Simulation summary

When lithium strontium antimonide (LiSrSb) [P4/nmm, #129] is calculated with GGA-PBEsol, the cell volume (Z = 2) is 162.1 Å³.
When GaSb$_2$Se [R3m, #160] is calculated with SevenNet-l3i5 (machine-learned potential), the unit-cell volume (hexagonal axes) is 333.6 Å³ and the number of formula units Z is 3.
We ran GGA-PBEsol on ordered CaLaIr$_4$As$_{2.5}$P$_{1.5}$ [Imm2, #44] and found that its volume of the conventional unit cell is 726.5 Å³ and its number of atoms in the cell is 40.
We ran r²SCAN+rVV10 on zinc-blende beryllium sulfide and found that its unit-cell volume (8 atoms) is 114.7 Å³ and its volume per atom is 14.34 Å³.
When tungsten(III) oxide [P6$_3$/mmc, #194] is calculated with HSE06+D3(BJ), the cell volume (10 atoms) is 108.4 Å³ and the volume per atom is 10.84 Å³.
We ran r²SCAN on scandium vanadium nitride (ScVN$_2$) [R$\bar{3}$m, #166] and found that its unit-cell volume (hexagonal axes) is 117.1 Å³ and its number of atoms in the cell is 12.
When beta-mercury sulfide is calculated with r²SCAN+SOC, the conventional cell volume (Z = 4) is 207.8 Å³ and the volume per atom is 25.97 Å³.
We ran GGA-PBEsol on BiInSe2 [R-3m] and found that its conventional cell volume (hexagonal axes, Z = 3) is 328.7 Å³.
When silver zinc gallium sulfide (AgZnGaS$_3$) [Cm, #8] is calculated with r²SCAN, the cell volume V is 250.4 Å³ and the number of formula units Z is 2.
When the Ni-Ag-Al compound NiAg$_2$Al$_3$ [P4/mmm, #123] is calculated with PET-OMat-S (machine-learned potential), the conventional cell volume is 90.58 Å³, the number of atoms in the cell is 6 and the volume per atom is 15.10 Å³.
We ran LDA on Sc$_6$BCSn$_2$ [Fm$\bar{3}$m, #225] and found that its conventional cell volume (Z = 4) is 724.3 Å³.
When chalcopyrite AgFeSe$_2$ is calculated with r²SCAN+D4, the unit cell volume is 378.9 Å³ and the number of atoms in the cell is 16.